Computed values

We ran r²SCAN+rVV10 on Cd2PbS2Te (space group I-4m2) and found that its calculated smallest direct gap is 1.316 eV.
We ran DFT (r2SCAN) on CaLaIr (space group #62) and found that its permittivity at 633 nm (ε1) is 7.9 and its permittivity at 633 nm (ε2) is 11.
We ran DFT (PBEsol) on In4Ga3P7 (space group #160) and found that its lowest optical phonon at the zone centre (negative if imaginary) is 33.18 cm⁻¹.
We ran r²SCAN+rVV10 with HSE06 band edges on a native oxygen interstitial in Hg2GeO4 (space group #70) (in equilibrium with the competing phases the host would decompose into) (remark: further charges may be stable) and found that its formation energy with Fermi level in mid gap is 2.62 eV.
When BeHgZn2Te4 (space group #160) is calculated with DFT (PBEsol), the elastic constant C13 is 30.90 GPa, the elastic constant C33 is 97.75 GPa, the elastic constant C44 is 19.54 GPa, the Poisson's ratio (Hill average) is 0.305, the longitudinal speed of sound in a polycrystal is 3.537 km/s and the transverse speed of sound in a polycrystal is 1.874 km/s.
We ran DFT (r2SCAN) on Ba2ZrTiO6 (space group #225) and found that its mean linear thermal expansion (100 K) is 6.6 ppm/K, its mean linear thermal expansion (200 K) is 9.8 ppm/K, its mean linear thermal expansion (300 K) is 11.2 ppm/K, its mean linear thermal expansion (400 K) is 11.8 ppm/K, its mean linear thermal expansion (500 K) is 12.2 ppm/K and its mean linear thermal expansion (700 K) is 12.5 ppm/K.
When CuSb2Xe4F20 (space group I-4) is calculated with r²SCAN+rVV10, the isochoric specific heat at 298 K is 0.468 J/(g K).
We ran DFT (r2SCAN) on Sc9GaAl2 (space group #123) and found that its quadrupole coupling size (Al) is 0.169 MHz and its highest NQR line (Al) is 0.051 MHz.
When CaInVF6 (space group P312) (-0.75% uniaxial strain along [0001]) is calculated with DFT (PBEsol), the lowest optical phonon at the zone centre (negative if imaginary) is 45.48 cm⁻¹.
When a hydrogen interstitial in lead zirconate titanate 50/50 (space group #99) is calculated with hybrid DFT (HSE06), the transition level above valence band (+1/0) is 2.96 eV, the transition level below conduction band (+1/0) is 0.51 eV, the transition level above valence band (0/-1) is 3.47 eV and the transition level below conduction band (0/-1) is 0.00 eV.
When the (013) surface of La5N4F (space group #71) (F termination above La) is calculated with DFT (r2SCAN), the work function is 2.88 eV.
When Sc4S3 (space group Cmmm) is calculated with DFT (r2SCAN), the longest distance from S to its first shell of neighbours is 2.575 Å.
We ran hybrid DFT (HSE06) on Cu3In (space group Pmmn) and found that its volume is 14.3 Å³ per atom.
When YZrPb (space group #129) is calculated with DFT (r2SCAN), the nearest neighbours (Zr–Zr) is 3.11 Å, the nearest neighbours (Y–Pb) is 3.16 Å and the nearest neighbours (Zr–Pb) is 3.16 Å.
We ran HSE06+SOC on the Si0.78125Ge0.21875–Si0.59375Ge0.3125Sn0.09375 heterointerface, strained to Ge (001) and found that its hole barrier from the first layer into the second is -0.092 eV, its calculated first layer's gap is 0.539 eV and its calculated second layer's gap is 0.751 eV.
When BaPb4S5 (space group #71) is calculated with hybrid DFT (HSE06), the density is 6.737 g/cm³, the mean distance to the nearest neighbour is 2.970 Å, the lattice constant a is 4.271 Å, the lattice constant b is 6.059 Å, the lattice constant c is 21.46 Å and the mean distance from the S site to its 6 nearest neighbours is 3.029 Å.